Calculated properties

We ran DFT-r2SCAN on CaAg2SbS4 (I-4m2) and found that its formation energy relative to the convex hull is 70 meV/atom, its atomization energy per atom is 3.48 eV/atom, its DOS at the Fermi level is 0.36 per eV per atom, its Sommerfeld parameter γ from the bare DOS at EF is 6.72 mJ/(mol K²), its ρ is 5.01 g/cm³ and its DFT+SOC formation energy is -0.702 eV/atom.
When La2Au (Pnma) is calculated with DFT-r2SCAN, the formation energy relative to the convex hull is 0.0 meV/atom, the atomization energy per atom is 4.39 eV/atom, the DOS at the Fermi level is 0.89 per eV per atom, the Sommerfeld parameter γ from the bare DOS at EF is 6.30 mJ/(mol K²), the ρ is 8.59 g/cm³ and the DFT+SOC formation energy is -0.660 eV/atom.
We ran DFT-r2SCAN on Co3Ni (Pmm2) and found that its formation energy relative to the convex hull is 22 meV/atom, its atomization energy per atom is 4.71 eV/atom, its DOS at the Fermi level is 0.79 per eV per atom, its Sommerfeld parameter γ from the bare DOS at EF is 7.48 mJ/(mol K²) and its ρ is 9.22 g/cm³.
We ran DFT-r2SCAN on LaCo2SnN (Cmcm) and found that its formation energy relative to the convex hull is 105 meV/atom, its atomization energy per atom is 4.79 eV/atom, its DOS at the Fermi level is 0.40 per eV per atom, its Sommerfeld parameter γ from the bare DOS at EF is 4.65 mJ/(mol K²), its ρ is 7.82 g/cm³ and its DFT+SOC formation energy is -0.509 eV/atom.
We ran DFT-r2SCAN on Co13Ga9 (C2/m) and found that its formation energy relative to the convex hull is 46 meV/atom, its atomization energy per atom is 4.06 eV/atom, its DOS at the Fermi level is 0.58 per eV per atom, its Sommerfeld parameter γ from the bare DOS at EF is 30.1 mJ/(mol K²) and its ρ is 8.63 g/cm³.
We ran DFT-r2SCAN on La3YSn2 (Ibam) and found that its formation energy relative to the convex hull is 26 meV/atom, its atomization energy per atom is 4.47 eV/atom, its DOS at the Fermi level is 0.69 per eV per atom, its Sommerfeld parameter γ from the bare DOS at EF is 9.78 mJ/(mol K²), its ρ is 6.13 g/cm³ and its DFT+SOC formation energy is -0.732 eV/atom.
We ran DFT-r2SCAN on Pt14AuIn (Amm2) and found that its formation energy relative to the convex hull is 54 meV/atom, its atomization energy per atom is 5.39 eV/atom, its DOS at the Fermi level is 1.38 per eV per atom, its Sommerfeld parameter γ from the bare DOS at EF is 52.0 mJ/(mol K²), its ρ is 20.15 g/cm³ and its DFT+SOC formation energy is -0.053 eV/atom.
We ran DFT-r2SCAN on CaRhPd (Imma) and found that its formation energy relative to the convex hull is 20 meV/atom, its atomization energy per atom is 4.44 eV/atom, its DOS at the Fermi level is 0.58 per eV per atom, its Sommerfeld parameter γ from the bare DOS at EF is 4.14 mJ/(mol K²) and its ρ is 7.62 g/cm³.
We ran DFT-r2SCAN on Fe14CoIr (Cmmm) and found that its formation energy relative to the convex hull is 6 meV/atom, its atomization energy per atom is 4.90 eV/atom, its DOS at the Fermi level is 0.57 per eV per atom, its Sommerfeld parameter γ from the bare DOS at EF is 21.3 mJ/(mol K²), its ρ is 8.98 g/cm³ and its DFT+SOC formation energy is -0.076 eV/atom.
When CsNb6S8 (P-3) is calculated with DFT-r2SCAN, the formation energy relative to the convex hull is 0.0 meV/atom, the atomization energy per atom is 5.55 eV/atom, the DOS at the Fermi level is 0.14 per eV per atom, the Sommerfeld parameter γ from the bare DOS at EF is 4.8 mJ/(mol K²) and the ρ is 5.55 g/cm³.
When Hf9W4As (P63/mmc) is calculated with DFT-r2SCAN, the formation energy relative to the convex hull is 0.0 meV/atom, the atomization energy per atom is 6.85 eV/atom, the DOS at the Fermi level is 0.55 per eV per atom, the Sommerfeld parameter γ from the bare DOS at EF is 18.2 mJ/(mol K²), the ρ is 14.17 g/cm³ and the DFT+SOC formation energy is -0.277 eV/atom.
We ran DFT-r2SCAN on RhOsO4 (Cmmm) and found that its formation energy relative to the convex hull is 0.0 meV/atom, its atomization energy per atom is 5.27 eV/atom, its DOS at the Fermi level is 0.13 per eV per atom, its Sommerfeld parameter γ from the bare DOS at EF is 1.86 mJ/(mol K²), its ρ is 9.36 g/cm³ and its DFT+SOC formation energy is -1.126 eV/atom.
As measured, BaAl4 (I4/mmm) has a density of 3.54 g/cm³ (X-ray density). When BaAl4 (I4/mmm) is calculated with DFT-r2SCAN, the formation energy relative to the convex hull is 316 meV/atom, the atomization energy per atom is 3.24 eV/atom, the DOS at the Fermi level is 0.37 per eV per atom, the Sommerfeld parameter γ from the bare DOS at EF is 4.30 mJ/(mol K²) and the ρ is 3.44 g/cm³.
When Y2Au4Zn3 (Cmce) is calculated with DFT-r2SCAN, the formation energy relative to the convex hull is 34 meV/atom, the atomization energy per atom is 3.56 eV/atom, the DOS at the Fermi level is 0.46 per eV per atom, the Sommerfeld parameter γ from the bare DOS at EF is 9.81 mJ/(mol K²), the ρ is 11.28 g/cm³ and the DFT+SOC formation energy is -0.654 eV/atom.
We ran DFT-r2SCAN on Cu5Au4 (P-1) and found that its formation energy relative to the convex hull is 40 meV/atom, its atomization energy per atom is 3.70 eV/atom, its DOS at the Fermi level is 0.28 per eV per atom, its Sommerfeld parameter γ from the bare DOS at EF is 6.03 mJ/(mol K²), its ρ is 14.21 g/cm³ and its DFT+SOC formation energy is -0.024 eV/atom.
When Hf3PdAl3Ge2 (P-62m) is calculated with DFT-r2SCAN, the formation energy relative to the convex hull is 95 meV/atom, the atomization energy per atom is 5.24 eV/atom, the DOS at the Fermi level is 0.48 per eV per atom, the Sommerfeld parameter γ from the bare DOS at EF is 10.17 mJ/(mol K²), the ρ is 9.38 g/cm³ and the DFT+SOC formation energy is -0.611 eV/atom.